DFT results

Bi2 Ni1 O8 Pt1 in No. 10 by r2SCAN+U → log moment slope with log volume 0.16, hydrostatic bulk modulus 168 GPa
Pb1 S6 Sr1 Ti2 in No. 11 by DFT-r2SCAN → density 4.51 g/cm³, energy above competing phases 19 meV/atom, cohesive energy 4.68 eV/atom